DFT results

Ti<sub>6</sub>AlC<sub>4</sub> (Cmcm) | DFT (r2SCAN) | resistivity times mean free path along worst axis: 24.4 ×10⁻¹⁶ Ω m²